DFT results

According to r2SCAN+rVV10 shifted to the HSE06 gap, K5CaTaP4 (space group Cc) has a calculated absorption onset relative to the band gap of 0.17 eV, a direct absorption edge (α = 10 μm⁻¹) of 2.60 eV, an α_dir(589 nm) of 0.00 per μm and an ideal solar cell efficiency for a 0.5 μm thick absorber with direct absorption only of 16.8 %.